crystal	method	remark	insulator density [g/cm³]	insulator's optical permittivity
a-TaYO4/GaSb interface	DFT (r2SCAN)	a learned potential made the glass; this method failed its lab check	6.546	3.909
a-Mg0.6Hf0.4O1.4/InGaAs2 interface	DFT (r2SCAN)	a learned potential made the glass; this method failed its lab check	6.130	3.437
amorphous La0.7Sc0.3O1.5 on InGaAs2	DFT (r2SCAN)	a learned potential made the glass; this method failed its lab check	5.447	4.137
a-Al2Si2O7/GaN interface	DFT (r2SCAN)	a learned potential made the glass	2.375	2.264
a-Si2Y2O7/GaN interface	DFT (r2SCAN)	a learned potential made the glass	3.715	2.924
a-B0.7La0.3O1.5/4H-SiC interface	DFT (r2SCAN)	a learned potential made the glass	3.626	2.807